Crystal; Symmetry; Method; G [GPa]; Young's modulus (Y) [GPa]; Poisson's ratio; Theoretical density [g/cm³]; Bulk modulus B [GPa]; Universal elastic anisotropy (A_U)
Sc4PTe2Se; P2/m; r2SCAN; 50.3; 124; 0.24; 5.05; 78.7; 0.48